Calculations on ZnAu2Pd in P4/mmm with r²SCAN yield a Pd 4d projected DOS at the Fermi level (states/eV per Pd atom) of 0.090, an Au 5d projected DOS at the Fermi level (states/eV per Au atom) of 0.051 and a Zn 3d projected DOS at the Fermi level (states/eV per Zn atom) of 0.003.
Calculations on Sr2LaV3O9 in C2/m with r2SCAN+U yield a Pugh ratio (K/G) of 1.72, a longitudinal acoustic velocity of 7.52 km/s, a transverse sound velocity of 4.31 km/s, an average acoustic velocity of 4.78 km/s, a Debye temperature of 628 K and a κL,min of 1.7 W/mK.
Calculations on CA2 (CaAl4O7) in Pmn21 with r²SCAN yield a hole effective mass along c of 3.3 mₑ, a hole effective mass along the a axis of 7.5 mₑ and a hole mass along the b-axis of 11 mₑ.
Calculations on GaMnNi2 in Fm-3m with LDA yield a cell volume per atom of 11.2 Å³/atom.
Calculations on NbPt9Cu2 in P4/mmm with r²SCAN yield a per-atom electron population of the occupied Nb(4d) states of 4.1, a centre of gravity of the occupied Nb 4d states with respect to the Fermi energy of -3.92 eV, a per-atom electron population of the occupied Pt(5d) states of 8.9, a centre of gravity of the occupied Pt 5d states with respect to the Fermi energy of -3.59 eV, a per-atom electron population of the occupied Cu(3d) states of 9.7 and a centre of gravity of the occupied Cu 3d states with respect to the Fermi energy of -2.15 eV.
With r2SCAN + spin-orbit coupling, we obtain for p-type transport in K2P2S6 in Immm a Seebeck coefficient at 300 K and a carrier concentration of 1e+18 cm⁻³ of 622 uV/K, a Seebeck coefficient at 300 K and a carrier concentration of 1e+19 cm⁻³ of 424 uV/K, a Seebeck coefficient at 300 K and a carrier concentration of 1e+20 cm⁻³ of 227 uV/K and a Seebeck coefficient at 300 K and a carrier concentration of 1e+21 cm⁻³ of 53 uV/K.
With GGA-PBEsol, we obtain for ordered Rb0.5K0.5AsF4 in C2 a static εr of 7.2.
Calculations on Cu_Mg in magnesia (MgO) with r2SCAN with HSE06 band edges yield a (+2/+1) CTL above the VBM of 0.06 eV, a (+2/+1) CTL below the CBM of 6.48 eV, a (+1/0) CTL above the VBM of 1.92 eV, a (+1/0) CTL below the CBM of 4.63 eV, a (0/−1) CTL above the VBM of 3.87 eV and a (0/−1) CTL below the CBM of 2.67 eV.
With HSE06, we obtain for InBi2O4F in C2/m (+1.6% (001) biaxial strain) a theoretical minimum direct energy gap of 3.406 eV and a median photon energy of the optical transitions of 7.505 eV.
Calculations on C3H5AuClN in P21/m (external pressure of 4 GPa) with HSE06+BSE yield a binding energy Eb of the lowest-energy direct exciton of 1.286 eV, an energy of the lowest optically active exciton of 2.998 eV and a n(589 nm) with excitonic effects of 2.101.
With r²SCAN, we obtain for Cu2Zr3 in P4/mmm a Zr 4d projected DOS at the Fermi level (states/eV per Zr atom) of 0.77 and a Cu 3d projected DOS at the Fermi level (states/eV per Cu atom) of 0.098.
With r²SCAN, we obtain for ordered Ba0.5Sr0.5Y2O4 in Pmc21 a ⟨V_Bader⟩(Ba) of 22.0 Å3, a ⟨V_Bader⟩(Sr) of 16.7 Å3, a ⟨V_Bader⟩(Y) of 12.5 Å3 and a ⟨V_Bader⟩(O) of 15.4 Å3.
Calculations on non-crystalline Si0.39Mg0.28La0.17Al0.16O1.555 with a learned potential yield a mass density (ρ) of 3.445 g cm⁻³, a total atom concentration of 75.109 atoms/nm³ and a mean cationic coordination number of 4.818.
Calculations on Ru2EuP2 in I4/mmm with r²SCAN yield a volume-normalized absorption cross section of a small nanosphere in water (400–700 nm) of 17 μm²/μm³ and a volume-normalized absorption cross section of a small nanosphere in water (700–1350 nm) of 7.1 μm²/μm³.
Calculations on CaLaO2I in P21/m with r2SCAN+rVV10 shifted to the HSE06 gap yield an E_onset (direct absorption, α = 1/μm) of 5.08 eV, a theoretical absorption onset energy minus bandgap of 0.03 eV, an E_onset (direct absorption, α = 10/μm) of 5.56 eV, an α at 589 nm (direct transitions only) of 0.00 per μm and an ideal solar cell efficiency for a 0.5 μm thick absorber with direct absorption only of 0.0 %.
Calculations on Sn4AuCu3Sr2 in P-4m2 with r²SCAN yield a real part of the dielectric function at 633 nm of -6.9 and an imaginary relative permittivity (2nk) at 633 nm of 9.1.
Calculations on Ga3Sr3N5 in P-1 with r²SCAN yield a maximum phonon frequency of 717 1/cm, a highest long-wavelength LO phonon frequency ωLO of 716 1/cm, a mean phonon frequency of 305 1/cm, a Debye characteristic temperature from the first moment of the phonon spectrum of 585 K, a widest phononic band gap of 15 1/cm and an E_ZPE of 56.7 meV per atom.
Calculations on GaAg3 in Pm-3m with PET-OMat-S (machine-learned potential) yield a lowest optical phonon frequency at Γ (imaginary shown as negative) of 80.71 1/cm.
With DD-RSH-CAM, we obtain for O_N in boron nitride (BN) in F-43m (remark: further charges may be stable) a FWHM at 300 K of the luminescence from hole capture by a centre of charge 0 of 0.72 eV.
Calculations on RbBaRhF6 in F-43m with LDA (remark: without LO-TO splitting) yield a highest optical phonon frequency at Γ of 569 1/cm.
Calculations on GaTi10Sb6 in P-31m with r²SCAN yield an intensity reflection coefficient at 450 nm of 40 %, an intensity reflection coefficient at 550 nm of 49 %, an intensity reflection coefficient at 633 nm of 50 % and an intensity reflection coefficient at 650 nm of 51 %.
Calculations on Hf2Zr7 in P-62m with r²SCAN yield an intraband plasma frequency of 2.84 eV, a Fermi velocity vF (rms) of 2.56 ×10⁵ m/s, a resistivity–mean free path product (ρλ) of 17.4 ×10⁻¹⁶ Ω m², a lowest plasma frequency ωp of 2.58 eV, a maximum plasma frequency of 2.96 eV and a product of resistivity and electron mean free path along the most favourable axis of 15.8 ×10⁻¹⁶ Ω m².
With r²SCAN, we obtain for low kalsilite (AlKSiO4) an average K Bader charge of 0.88 e, an average Al Bader charge of 2.58 e, an average Si Bader charge of 3.34 e and an average O Bader charge of -1.70 e.
Calculations on Pd3CaF9 in Cc with r²SCAN yield a Pugh ratio (K/G) of 2.69, a longitudinal acoustic velocity of 3.63 km/s, a transverse sound velocity of 1.81 km/s, an average acoustic velocity of 2.03 km/s, a Debye temperature of 249 K and a κL,min of 0.68 W/mK.